- KPdUSe₃ (potassium palladium uranium selenide) [Cmcm, No. 63]: r2SCAN+rVV10 shifted to the HSE06 gap real part of the refractive index for E ∥ a at 589 nm 2.35, refractive index at 589 nm for light polarized along b 2.71, refractive index along the c axis at 589 nm 1.64
- C₂H₆Br₃InSe [Pnma, No. 62]: r2SCAN+rVV10 shifted to the HSE06 gap real part of the refractive index for E ∥ a at 589 nm 1.90, refractive index at 589 nm for light polarized along b 1.93, refractive index along the c axis at 589 nm 1.87